Calculated properties

| crystal | space group | system | functional | remark | result |
|---|---|---|---|---|---|
| Hg$_2$ZnSe$_3$ | P$\bar{3}$m1 | - | rSCAN | - | density of states within about 0.2 eV of the Fermi level 0.414 states/eV per atom |
| IrAsTe | P2$_1$3 | - | r²SCAN | - | strongest Raman line 229 cm-1; strongest Raman line percent of area 50; strongest Raman line efficiency 3700 ×10⁻⁹ per cm per sr; total Raman efficiency 7500 ×10⁻⁹ per cm per sr; mean electronic permittivity 17.07 |
| TlPO$_3$ (thallium metaphosphate) | P$\bar{4}$2$_1$c | - | r²SCAN | - | electronic permittivity by r2SCAN 3.30 |
| 4H-silicon carbide | - | silicon-site aluminum adjacent to hydrogen in an interstitial position ($\mathrm{Al_{Si}}$–$\mathrm{H_{i}}$) | HSE | - | binding energy (positive if they attract) (Al_Si(-1) + H_i(+1) → Al_Si–H_i(0)) 1.24 eV; binding energy (positive if they attract) (Al_Si(-1) + H_i(-1) → Al_Si–H_i(-2)) -0.39 eV |
| WRh$_2$Ir | Ama2 | - | r²SCAN | - | absorption of a small sphere in water (400 to 700 nm) 5.5 μm²/μm³; absorption of a small sphere in water (700 to 1350 nm) 3.0 μm²/μm³ |
| ZnIn$_5$Se$_8$ | F$\bar{4}$3m | - | r2SCAN+rVV10 | metallic, and in good metals electrons carry most of the heat | bulk over shear modulus 4.01; longitudinal sound speed 3.72 km/s; transverse sound speed 1.61 km/s; mean sound speed 1.82 km/s; Debye temperature 183 K; minimum lattice thermal conductivity 0.44 W/(m K) |
| La3Pt4Ga2 | C2/m | - | r²SCAN | - | field gradient Vzz (Ga) 7.31 ×10²¹ V/m²; field gradient's asymmetry (Ga) 0.29; quadrupole coupling size (Ga) 30.2 MHz; highest NQR line (Ga) 15.3 MHz |
| Er2FeNiC2 | P42/mmc | - | r²SCAN | 4f moments left out | magnetic moment 0.00 μB/atom |